MS1 run on HfTiMoPd (space group F-43m) finished: cell volume V = 263.9 Å³, number of formula units Z = 4, volume per atom = 16.50 Å³
r2SCAN+U run on perovskite KVF3 (space group Pm-3m) finished: cell volume V (Z = 1) = 70.80 Å³, volume per atom = 14.16 Å³
PBE run on SrCaTi₂O₆ (space group I4̄2m, #121) finished: cell volume V = 237.5 Å³, number of formula units Z = 2, volume per atom = 11.87 Å³
PET-OMat-S+D3(BJ) (machine-learned potential) run on Te (space group P3₂21, #154) finished: cell volume V (9 atoms) = 301.6 Å³
r²SCAN run on MgZrCu₄ (space group F4̄3m, #216) finished: cell volume V (Z = 4) = 343.7 Å³
r2SCAN+rVV10 run on YAuSnTe₃ (space group P2₁/m, #11) finished: cell volume V = 358.9 Å³, number of formula units Z = 2
rigid-ion Morse (force field) run on Sn2TiSiO8 (space group Cmm2) finished: cell volume V = 255.1 Å³, number of formula units Z = 2
r2SCAN+U+rVV10 run on V₂WO₇ (space group P1̄, #2) finished: cell volume V = 432.8 Å³, number of atoms in the cell = 40
r2SCANh run on LuSbO₄ (space group P2/c, #13) finished: cell volume V (12 atoms) = 148.1 Å³
PBEsol run on PbZrSe₃ (space group Pnma, #62) finished: cell volume V = 526.3 Å³, number of formula units Z = 4, volume per atom = 26.31 Å³
PET-OMat-S (machine-learned potential) run on Fe₂Pd₄Se₃S (space group Cm, #8) finished: cell volume V = 315.0 Å³, number of formula units Z = 2
r²SCAN run on NdGaGe₂O₇ (space group P2₁/c, #14) finished: cell volume V (44 atoms) = 547.8 Å³, volume per atom = 12.45 Å³
optB88-vdW run on TiAgIn2 (space group P3m1) finished: cell volume V = 85.31 Å³, number of atoms in the cell = 4
HSE06+D3 run on SrTiN₂ (space group P4/nmm, #129) finished: cell volume V (8 atoms) = 110.9 Å³
r²SCAN run on AlB₂P₃O₁₂ (space group C2, #5) finished: cell volume V (Z = 2) = 423.0 Å³
PBEsol run on BaZrCl₆ (space group R3̄, #148) finished: cell volume V (hexagonal axes) = 721.7 Å³, number of formula units Z = 3
PBE run on GaAlNP (space group Pmm2) finished: cell volume V = 62.07 Å³, number of formula units Z = 1
PBEsol run on CdZn₃S₄ (space group Pmn2₁, #31) finished: cell volume V (16 atoms) = 328.0 Å³
r²SCAN run on GdScZn₄ (space group P6/mmm, #191) finished: cell volume V (Z = 1) = 112.9 Å³
PBE run on BaAlSi (space group P-6m2) finished: cell volume V = 83.84 Å³, number of atoms in the cell = 3
MS2 run on LaCoGe₃ (space group I4mm, #107) finished: cell volume V = 180.6 Å³, number of atoms in the cell = 10
PBE run on HfTa2O6 (space group P-3m1) finished: cell volume V = 95.05 Å³, number of atoms in the cell = 9, volume per atom = 10.56 Å³
PBEsol run on YHOSe (space group P21/m) finished: cell volume V (8 atoms) = 129.9 Å³
PBEsol run on NaCl-type MgSe finished: cell volume V (8 atoms) = 161.7 Å³
HSE06 run on BiPO₄ (space group Cmcm, #63) finished: cell volume V = 327.0 Å³, number of formula units Z = 4, volume per atom = 13.63 Å³
BEEF-vdW run on Zr₂Ta₂CoIrSi₄ (space group C222, #21) finished: cell volume V (Z = 2) = 327.4 Å³
r²SCAN run on SrCa₃AgPd₃ (space group Pmm2, #25) finished: cell volume V = 187.8 Å³, number of formula units Z = 1, volume per atom = 23.47 Å³
r²SCAN run on Ba₂LaCu₃O₇ (space group Pmmm, #47) finished: cell volume V (13 atoms) = 179.1 Å³
r²SCAN run on Mg₂HfRh₃ (space group P3̄m1, #164) finished: cell volume V (6 atoms) = 92.82 Å³
r2SCAN+rVV10 run on CsCuCrTeSe2 (space group P21/m) finished: cell volume V = 319.3 Å³, number of formula units Z = 2, volume per atom = 26.61 Å³
AM05+U run on LuBiV₂O₈ (space group I4̄, #82) finished: cell volume V (Z = 2) = 289.5 Å³, volume per atom = 12.06 Å³
r2SCAN+rVV10 run on C₉H₆O (space group P2₁2₁2₁, #19) finished: cell volume V = 638.1 Å³, number of atoms in the cell = 64, volume per atom = 9.970 Å³